TiZrC2 in R-3m by PBEsol => unit-cell volume (hexagonal axes) 271.8 Å³, number of formula units Z 6
ZnNi2O4 in I41/a, no. 88 by PBE+U => volume of the conventional unit cell 286.4 Å³, number of atoms in the cell 28
Rb3Cu2HgCl9 in P-3m1 by r2SCAN+rVV10 => unit-cell volume 364.5 Å³, number of atoms in the cell 15, volume per atom 24.30 Å³
CdPSeS2 in C2/m, no. 12 by rev-vdW-DF2 => volume of the conventional unit cell (20 atoms) 469.0 Å³
Sr4Al2C in I41/amd by r²SCAN => volume of the conventional unit cell 873.8 Å³, number of formula units Z 4
antifluorite diiridium phosphide by PBE => unit cell volume 174.2 Å³, number of formula units Z 4
monoclinic sodium hexafluoroscandate by r2SCAN+rVV10 => cell volume (20 atoms) 251.0 Å³
YPdAgGe2 in I-4m2 by r2SCAN+SOC => unit cell volume (10 atoms) 187.7 Å³, volume per atom 18.77 Å³